Computed values

r2SCAN with hybrid band edges gives the a-B2O3/germanium heterojunction (remark: a learned potential made the glass; this method failed its lab check) a conduction band offset (barrier for electrons) of 5.147 eV and a valence band offset (barrier for holes) of 4.619 eV.